Calculated properties

Task: estimate the r²SCAN result for Li₃Ni₄Cu (Pmna).
Answer: net magnetic moment 1.26 μB per formula unit

Q: What does PBEsol+SOC give for NaOsF₆ (R3̄m) (remark: another spin order may be lower)?
A: The magnetic moment per formula unit is 2.82 μB.

Q: What does MS0 give for In₂CrTeO₈ (Cmmm) (remark: other calculations of this phase find no net moment)?
A: The total magnetic moment per formula unit is 2.00 μB.

Q: What does r²SCAN+U give for NaNiO2 (Pmmn)?
A: The net magnetic moment is 0.00 μB/formula unit.